DFT results

According to r²SCAN+rVV10 with HSE06 band edges, Pnnm Bi₂O₂S (021) covered by I4/mmm Pt₂Si (101) (remark: this method failed a lab check: a barrier's change between two metals on one substrate) has an electron barrier of -0.0261 eV and a hole barrier of 1.36 eV.

According to r²SCAN+rVV10 with HSE06 band edges, P6₃/mmc InSe (0001) covered by P6₃/mmc CrSb (0001) (remark: this method failed a lab check: a barrier's change between two metals on one substrate) has an electron barrier of 0.779 eV and a hole barrier of 0.343 eV.

At the r²SCAN+rVV10 with HSE06 band edges level, I4̄2d AgInTe₂ (110) covered by Fm3̄m LaMg₃ (110) (remark: this method failed a lab check: a barrier's change between two metals on one substrate) shows an electron barrier of 0.0658 eV and a hole barrier of 0.731 eV.

According to r²SCAN with hybrid band edges, an a-Zr₀.₇Ti₀.₃O₂/GaP gate stack (remark: a learned potential made the glass; this method failed its lab check) has an electron barrier of 0.54 eV and a hole barrier of 2.20 eV.

According to r²SCAN with hybrid band edges, an a-Zr₀.₆Tm₀.₄O₁.₈/4H-SiC gate stack (remark: a learned potential made the glass; this method failed a lab check: barrier for electrons; 4f levels left out) has an electron barrier of 0.403 eV.

At the r²SCAN+rVV10 with HSE06 band edges level, P4/nmm ZrSiS(001) on I4mm BaSrTi2O6(110) [perovskite (100)] (remark: this method failed a lab check: a barrier's change between two metals on one substrate) shows an electron barrier of 1.01 eV and a hole barrier of 2.29 eV.

According to r²SCAN+rVV10 with HSE06 band edges, Fm3̄m BaSe (100) covered by P6/mmm CoSn (101̄0) (remark: this method failed a lab check: a barrier's change between two metals on one substrate) has an electron barrier of 0.67 eV and a hole barrier of 1.99 eV.

At the r²SCAN+rVV10 with HSE06 band edges level, P3̄m1 HfSe₂ (0001) covered by Pnma TiSi (001) (remark: this method failed a lab check: a barrier's change between two metals on one substrate) shows an electron barrier of 0.18 eV and a hole barrier of 0.82 eV.